DFT results

| compound | symmetry | case | theory | calculated band gap with spin-orbit coupling [eV] | expt. |
|---|---|---|---|---|---|
| tetragonal Sc1 W1 | P4/nmm | - | DFT-r2SCAN | 0.00 | - |
| Ge0.938Zn0.062Se | Pnma | random alloy | DFT-HSE06 | 1.50 | - |
| monoclinic Hf1 N4 Sr2 U1 | P2/m | - | DFT-r2SCAN | 0.00 | - |
| monoclinic I6 In1 U1 | C2/m | - | r²SCAN+rVV10 | 0.00 | - |
| orthorhombic Ag2 In1 S4 Sn1 | Pmn2₁ | - | r²SCAN+rVV10 | 0.00 | - |
| hexagonal Ca1 Sn1 Zn1 | P6₃mc | - | DFT-HSE06 | 0.00 | - |
| SbTe | P-3m1 | - | DFT-HSE06 | 0.00 | - |
| rhombohedral Cr1 Mn1 Te3 | R-3 | - | r²SCAN+rVV10 | 0.00 | - |
| zincblende mercury(II) telluride | - | - | DFT-HSE06 | 0.00 | band gap 0.0 eV (zincblende, 298 K, zero-gap, direct) |